compound  symmetry  method  result
CaPt4Au  F-43m  DFT-r2SCAN  plasma energy 4.63 eV; root mean square (RMS) electron velocity on the Fermi surface 3.78 ×10⁵ m/s; interconnect figure of merit ρλ 10.7 ×10⁻¹⁶ Ω m²
Mg2Ag6Ga  P42/mnm  DFT-r2SCAN  plasma energy 6.24 eV; root mean square (RMS) electron velocity on the Fermi surface 10.2 ×10⁵ m/s; interconnect figure of merit ρλ 13.8 ×10⁻¹⁶ Ω m²; plasma frequency along the direction where it is lowest 5.82 eV; Drude plasma energy (maximum over directions) 7.01 eV; ρ0λ along the best axis 10.8 ×10⁻¹⁶ Ω m²